rhombohedral Ba2CuO2Cl(10-11) (R-3m)
functional: DFT (r2SCAN)
surface energy: 0.59 J/m2

monoclinic Sr2InGa2(20-1) (C2/m), terminated by Sr over SrGa
functional: DFT (r2SCAN)
surface energy: 0.52 J/m2

tetragonal Ru4Be3Si(312) (P4/mmm)
functional: DFT (r2SCAN)
surface energy: 2.74 J/m2

triclinic In5SnSb3Te(03-1) (P1)
functional: DFT (r2SCAN)
surface energy: 0.43 J/m2

V13Re2 (P-1), (012) surface
functional: DFT (r2SCAN)
surface energy: 2.89 J/m2

Al2C (P-3m1), (11-20) surface, 4.6 Å film
functional: DFT-LDA
remark: doubtful: it includes the strain energy of another functional's geometry
surface energy: 2.19 J/m2

rhombohedral CaCu2Al(0001) (R-3m)
functional: DFT (r2SCAN)
surface energy: 1.06 J/m2

TaMn3Pd12 (P4/mmm), (001) surface
functional: DFT (r2SCAN)
surface energy: 1.64 J/m2

tetragonal CaTiO3(110)
functional: DFT (r2SCAN)
surface energy: 1.24 J/m2

hexagonal YGa2(10-11) (P6/mmm)
functional: DFT (r2SCAN)
surface energy: 1.12 J/m2

rhombohedral Ca3SiN3(0001) (R-3)
functional: DFT (r2SCAN)
surface energy: 0.94 J/m2

monoclinic LuWO4(010) (P2/c)
functional: r²SCAN+U
surface energy: 0.96 J/m2

orthorhombic BaAg2Te2(001) (Pnma), terminated by Te over Ag
functional: r²SCAN+rVV10
surface energy: 0.69 J/m2

Zn2AsBr (I-42d), (102) surface
functional: r²SCAN+rVV10
surface energy: 0.54 J/m2

orthorhombic Na3Ca2BiO6(001) (Fddd), 5.0 Å thin film
functional: LAK
remark: doubtful: it includes the strain energy of another functional's geometry
surface energy: 1.16 J/m2

Mg2Cd2TeSe3 (C2), (210) surface
functional: r²SCAN+rVV10
surface energy: 0.51 J/m2